First-principles data

formula & space group & system & method & density of states within about 0.4 eV of the Fermi level [states/eV per atom] \\
\hline
Nb2SnPb3 & Fdd2 & - & optB88-vdW & 0.582 \\
Pt2 Si1 & #157 & - & r²SCAN & 0.172 \\
Cu4 Ga6 Y1 & #187 & silicon substituting for gallium (12-fold site), dopant: Si, 16.7% & r2SCAN+SOC & 0.280 \\
Nb1 O8 Si3 & #65 & - & GGA-PBEsol & 0.114 \\